Calculated properties

1. Cs2In2ClF5 (space group I4mm): r²SCAN+rVV10 calculated density 4.63 g/cm^3, energy relative to the most stable decomposition products 76 meV/atom, E_coh 3.84 eV atom⁻¹
2. K2Mo4O11 (space group Cc): r²SCAN+U calculated density 5.06 g/cm^3
3. GdRh3Si2 (space group Imma): PBE calculated density 8.96 g/cm^3, energy relative to the most stable decomposition products -36 meV/atom, E_coh 6.06 eV atom⁻¹, density of states at the Fermi level 0.16 per eV per atom
4. ZnSiTe3 (space group C2221): r²SCAN+rVV10 calculated density 5.17 g/cm^3, energy relative to the most stable decomposition products 20 meV/atom, E_coh 3.05 eV atom⁻¹
5. LiPdH2 (space group P4/mmm): r2SCAN calculated density 6.13 g/cm^3, E_coh 2.94 eV atom⁻¹, density of states at the Fermi level 0.185 per eV per atom
6. InSCl (space group Pmmn): r²SCAN+rVV10 calculated density 4.23 g/cm^3, energy relative to the most stable decomposition products 15 meV/atom, E_coh 3.41 eV atom⁻¹
7. TaCrGe (space group P-62m), spin-unpolarized: r2SCAN calculated density 11.72 g/cm^3, E_coh 5.28 eV atom⁻¹, density of states at the Fermi level 0.437 per eV per atom
8. Rb2VCl6 (space group I4/mmm): r²SCAN+U calculated density 2.92 g/cm^3, energy relative to the most stable decomposition products -47 meV/atom
9. Zn3(SO4)2(TeO3) (space group P1): r2SCAN calculated density 3.83 g/cm^3, energy relative to the most stable decomposition products 36 meV/atom, E_coh 4.04 eV atom⁻¹
10. KO3 (space group Imm2): r2SCAN calculated density 1.95 g/cm^3, energy relative to the most stable decomposition products 61 meV/atom, E_coh 3.00 eV atom⁻¹
11. RbMn2PTe (space group I4mm): r2SCAN calculated density 4.39 g/cm^3, energy relative to the most stable decomposition products 35 meV/atom, E_coh 3.36 eV atom⁻¹
12. ZnI2 (space group I-42d): r²SCAN+rVV10 calculated density 4.90 g/cm^3, energy relative to the most stable decomposition products -167 meV/atom, E_coh 2.20 eV atom⁻¹ [experimental value: ZnI2 (I41/acd): cohesive energy 1.91 eV per atom (heats of formation); ZnI2 (phase not stated): density 4.74 g/cm³ (hexagonal)]
13. LiSr2Mg2N3 (space group P3m1): r2SCAN calculated density 3.95 g/cm^3, energy relative to the most stable decomposition products 60 meV/atom, E_coh 3.59 eV atom⁻¹
14. TiCuBe2 (space group R-3m): r2SCAN calculated density 4.81 g/cm^3, E_coh 4.24 eV atom⁻¹, density of states at the Fermi level 0.488 per eV per atom
15. Mg3PbSe (space group R-3m): r²SCAN+rVV10 calculated density 4.61 g/cm^3, energy relative to the most stable decomposition products 431 meV/atom, E_coh 2.50 eV atom⁻¹, density of states at the Fermi level 0.29 per eV per atom
16. elpasolite K2LiAlF6: r²SCAN+rVV10 calculated density 3.21 g/cm^3, E_coh 4.79 eV atom⁻¹ [experimental value: K2LiAlF6 (high-temperature form, P3m1): density 2.996 g/cm³ (single crystal, directly measured density)]